1. SrSbAsO6 in No. 149: r2SCAN largest shear thickness coupling k2 0.9 %, largest clamped film e31f 0.34 C/m², largest harvesting figure 1.3 GPa
2. MgFe2PdO6 in No. 146: r2SCAN+U and HSE06 largest shear thickness coupling k2 0.6 %, largest clamped film e31f 0.43 C/m², largest harvesting figure 1.3 GPa